DFT results

tetragonal SSeTe2Zn4 (space group I-4, No. 82) by Stillinger-Weber (force field) => volume of the unit cell 398.0 Å³, number of formula units Z 2
orthorhombic GeO4Si (space group Cmmm, No. 65) by DFT-r2SCAN => volume of the unit cell (12 atoms) 102.6 Å³
rhombohedral BiLa3O6 (space group R-3, No. 148) by DFT-r2SCAN => volume of the unit cell (hexagonal axes) 1088 Å³, number of formula units Z 6
cubic BaBi3 (space group Pm-3m, No. 221) by optB88-vdW => volume of the unit cell 142.5 Å³, number of formula units Z 1
monoclinic BiO2Sr2Te3Y (space group Cm, No. 8) by SevenNet-l3i5 (machine-learned potential) => volume of the unit cell 513.3 Å³, number of atoms in the cell 18
monoclinic AsC2Mg2N3 (space group C2, No. 5) by optB86b-vdW => volume of the unit cell (Z = 2) 312.6 Å³
hexagonal InMg5Sn3 (space group P63/mcm, No. 193) by DFT-r2SCAN => volume of the unit cell 418.5 Å³, number of atoms in the cell 18
hexagonal N6TiW5 (space group P-6m2, No. 187) by MACE-MPA-0 (machine-learned potential) => volume of the unit cell 118.0 Å³, number of atoms in the cell 12